ZrS2IBr (space group P-1, no. 2) / r2SCAN+rVV10 / field gradient Vzz (Zr): 1.56 ×10²¹ V/m² / field gradient's asymmetry (Zr): 0.83 / quadrupole coupling size (Zr): 6.65 MHz / highest NQR line (Zr): 1.81 MHz / field gradient Vzz (I): -27.4 ×10²¹ V/m² / field gradient's asymmetry (I): 0.61
Sc2MgAg2Au2In (space group P-4m2, no. 115) / r²SCAN / field gradient Vzz (Mg): -0.06 ×10²¹ V/m² / field gradient's asymmetry (Mg): 0.00 / quadrupole coupling size (Mg): 0.283 MHz / highest NQR line (Mg): 0.085 MHz / field gradient Vzz (Ag): 1.11 ×10²¹ V/m² / field gradient's asymmetry (Ag): 0.63
SrLaPt2 (space group Amm2, no. 38) / r²SCAN / field gradient Vzz (Sr): 0.63 ×10²¹ V/m² / field gradient's asymmetry (Sr): 0.83 / quadrupole coupling size (Sr): 4.66 MHz / highest NQR line (Sr): 0.732 MHz / field gradient Vzz (La): 2.78 ×10²¹ V/m² / field gradient's asymmetry (La): 0.94
NaPr2IrO6 (space group P2_1/c, no. 14) / r²SCAN / field gradient Vzz (Na): 1.00 ×10²¹ V/m² / field gradient's asymmetry (Na): 0.54 / quadrupole coupling size (Na): 2.51 MHz / highest NQR line (Na): 1.31 MHz
KLiY2Cl8 (space group P2/m, no. 10) / r2SCAN+rVV10 / field gradient Vzz (K): -1.58 ×10²¹ V/m² / field gradient's asymmetry (K): 0.78 / quadrupole coupling size (K): 2.31 MHz / highest NQR line (K): 1.27 MHz / field gradient Vzz (Li): 0.112 ×10²¹ V/m² / field gradient's asymmetry (Li): 0.51
Zr3Fe8Sn (space group R3m, no. 160) / r²SCAN / field gradient Vzz (Sn): -1.60 ×10²¹ V/m² / field gradient's asymmetry (Sn): 0.00
SrCa2LaIn4 (space group R-3m) / r²SCAN / field gradient Vzz (Sr): 1.00 ×10²¹ V/m² / field gradient's asymmetry (Sr): 0.00 / quadrupole coupling size (Sr): 7.35 MHz / highest NQR line (Sr): 1.22 MHz / field gradient Vzz (Ca): 0.23 ×10²¹ V/m² / field gradient's asymmetry (Ca): 0.00
MgHfNb2N4 (space group P2/m, no. 10) / r²SCAN / field gradient Vzz (Mg): -0.25 ×10²¹ V/m² / field gradient's asymmetry (Mg): 0.69 / quadrupole coupling size (Mg): 1.19 MHz / highest NQR line (Mg): 0.331 MHz / field gradient Vzz (Hf): -3.52 ×10²¹ V/m² / field gradient's asymmetry (Hf): 0.66